Calculated properties

Crystal; Space group; Case; Method; Result; lab value
monoclinic C5H9Cl5MoNO2; P2_1, monoclinic; -; r²SCAN+rVV10; "elastic stiffness C11 23.1 GPa; elastic stiffness C12 9.5 GPa; elastic stiffness C13 10.9 GPa; elastic stiffness C22 17.8 GPa; elastic stiffness C23 7.0 GPa; elastic stiffness C33 29.0 GPa"; -
PrCoGe2; Cmcm; -; DFT (r2SCAN); "G 52.8 GPa; tensile modulus 134 GPa; Poisson's ratio σ 0.27; density ρ 7.62 g cm⁻³; bulk modulus 95.5 GPa; Ranganathan–Ostoja-Starzewski anisotropy index 0.18"; -
monoclinic NiSe2Zr; P2/m, monoclinic; -; DFT (r2SCAN); "occupation n_3d per Ni atom 8.9; occupied Ni 3d band center relative to the Fermi level -1.87 eV; occupation n_4d per Zr atom 3.0; occupied Zr 4d band center relative to the Fermi level -3.63 eV; occupation n_4p per Se atom 4.5; occupied Se 4p band center relative to the Fermi level -4.72 eV"; -
tetragonal CaO3Ti perovskite; -; -; DFT (r2SCAN); "occupation n_3d per Ti atom 2.0; occupied Ti 3d band center relative to the valence band maximum -3.23 eV; occupation n_2p per O atom 5.1; occupied O 2p band center relative to the valence band maximum -2.14 eV"; -
BaSr3Au4Sb4; C2/m; -; DFT-PBEsol; volume per atom 28 Å³ per atom; -
orthorhombic CuNpRbS3; Cmcm, orthorhombic; -; DFT (r2SCAN); net magnetization 0.5 μB/atom; -
B1 BrRb; -; on the r2SCAN+rVV10 structure; G0W0@r²SCAN; theoretical VBM–CBM gap 7.4 eV; band gap = 7.4 eV (rocksalt)
3R-NbSe2; R3m; -; hybrid DFT (HSE06); maximum absolute local magnetic moment on Nb (atomic-sphere integration) 0.61 μB; -
orthorhombic BaCuLaS3; Pnma, orthorhombic; -; r²SCAN+rVV10 shifted to the HSE06 gap; "refractive index n_a at 589 nm 2.63; refractive index n along [010] at λ = 589 nm 2.63; refractive index along the c axis at 589 nm 2.54"; -
monoclinic CdRb2Se6U2; C2/m, monoclinic; -; r²SCAN+rVV10; DOS at E_F 0.24 per eV per atom; -
hexagonal AlNbTi; P6_3/mmc, hexagonal; -; DFT (r2SCAN); E_f -0.4 eV atom⁻¹; -
monoclinic C11H10N2O2; P2_1, monoclinic; -; r²SCAN+rVV10; "hole effective mass along [010] 3.6 m_e; m_h* (∥ a) 9.3 m_e"; -
rhombohedral O3SbSc; R3m, rhombohedral; -; hybrid DFT (HSE06); "theoretical smallest direct gap 4.80 eV; theoretical energy gap including spin-orbit interaction 4.71 eV; density ρ 4.82 g cm⁻³; energy relative to competing phases 69 meV/atom"; -
tetragonal AgAuTa; P4/nmm, tetragonal; -; DFT (LDA); volume per atom 17 Å³ per atom; -
tetragonal AuCNbTi2; P4/mmm, tetragonal; -; DFT (r2SCAN); "ħω_p (intraband, unscreened) 2.83 eV; smallest principal value of unscreened ħω_p 2.58 eV; lowest plasmon excitation energy 11.10 eV; opaque-surface solar absorptance α_sol 47 %; light transmittance τ_v of a 10 nm layer 17 %; spectral extent of optical hyperbolicity 0.00 eV"; -
monoclinic AcMoO6Pa; Pc, monoclinic; -; DFT (r2SCAN); "Pa local moment 0.11 μB; Mo local moment 0.98 μB"; -
Ag2ZnSnS4(001) with a HfSi(110) overlayer; -; -; r²SCAN+rVV10; "shortest distance across the interface 2.15 Å; interface dipole potential -0.58 eV"; -
TaMoO4; Cmmm; (010) surface, ending in O over TaMoO2; r²SCAN+U; surface energy per unit area 0.9 J/m2; -
orthorhombic ClO4PSn2; Ama2, orthorhombic; -; DFT (r2SCAN); "n_a 1.989; n_b 2.090; n_c 1.992"; -
monoclinic Cl6Na2Pt; P2_1/c, monoclinic; -; DFT (r2SCAN); cohesive energy with SOC 2.99 eV atom⁻¹; -
Hf2S3Se; Pm; -1.5% biaxial strain in the (100) plane; rVV10; "E_strained − E_unstrained 5.184 meV/atom; mean in-plane stress σ_∥ (positive = tensile) -2.407 GPa"; -
hexagonal Na3Sb; -; conduction-band electrons; HSE06 with spin–orbit coupling; "Seebeck coefficient S at T = 300 K and doping concentration 1e+18 cm⁻³ -214 μV K⁻¹; Seebeck coefficient S at T = 300 K and doping concentration 1e+19 cm⁻³ -73 μV K⁻¹; Seebeck coefficient S at T = 300 K and doping concentration 1e+20 cm⁻³ -22 μV K⁻¹"; -
AlTa2W5; Pm; -; DFT (r2SCAN); volume per atom 16 Å³ per atom; -
Ca3MnN3; P63/m; -; r²SCAN+U and HSE06; highest longitudinal-optic (LO) polar mode frequency 795 cm⁻¹; -